InSbTe₃ [P2/m, monoclinic] | r²SCAN+D3(BJ) | conventional cell volume (10 atoms) 318.9 Å³ | volume per atom 31.89 Å³
C9H6FNO3Se [P-1] | r²SCAN+D3(BJ)-ATM | volume of the unit cell (42 atoms) 454.6 Å³
intermetallic AgAuNi₁₀ [C2/m, monoclinic] | DFT-HSE06 (remark: doubtful: the cell isn't fully relaxed) | unit cell volume (Z = 2) 299.5 Å³
copper scandium zirconium sulfide (CuScZr₂S₆) [P-31m, trigonal] | DFT-r2SCAN | unit-cell volume 203.6 Å³ | number of atoms in the cell 10 | volume per atom 20.36 Å³
lithium aluminum oxide (LiAlO₂) [R-3m, rhombohedral] | PBE+D3(BJ) | volume of the conventional unit cell (hexagonal axes, 12 atoms) 117.6 Å³
intermetallic Y₃NbRu₄ [P4/mmm, tetragonal] | DFT (LDA) | unit cell volume 140.4 Å³ | number of atoms in the cell 8
sodium tungsten oxide (Na₂WO₄) [Fd-3m, cubic] | HSE06+D3 | unit cell volume 730.8 Å³ | number of formula units Z 8 | volume per atom 13.05 Å³
Ga₂AlPAs₂ [Imm2, orthorhombic] | MACE-MPA-0+D3(BJ) (machine-learned potential) | cell volume (12 atoms) 262.8 Å³